tetragonal Cu2CdO2 in I-42d, No. 122 | r²SCAN | total magnetic moment: 0.00 μB/formula unit
triclinic C12H22CoO6 in P-1, No. 2 | r²SCAN+rVV10 | total magnetic moment: 3.00 μB/formula unit